Calculated properties

crystal	space group	theory	width of the hyperbolic frequency range [eV]	interband ε<sub>2</sub> averaged over 800–2500 nm
tetragonal Zn<sub>3</sub>AgY<sub>4</sub>	P4/mmm, no. 123	r2SCAN	0.00	25
rhombohedral Al<sub>7</sub>Ag<sub>2</sub>La<sub>3</sub>	R-3m, no. 166	r2SCAN	0.00	37
tetragonal In<sub>6</sub>ZrMg	P4/mmm, no. 123	r2SCAN	0.00	76
tetragonal ZnPdSc<sub>2</sub>	P4/mmm, no. 123	r2SCAN	0.00	20
tetragonal In<sub>2</sub>RhSc	I4/mmm, no. 139	r2SCAN	0.00	47
La6N2Se3S	C2/m	r2SCAN	0.00	20
orthorhombic Cu<sub>4</sub>Mg<sub>4</sub>Y<sub>3</sub>	Immm, no. 71	r2SCAN	0.00	41
monoclinic Bi<sub>4</sub>PtNi	P2/m, no. 10	r2SCAN+rVV10	0.00	39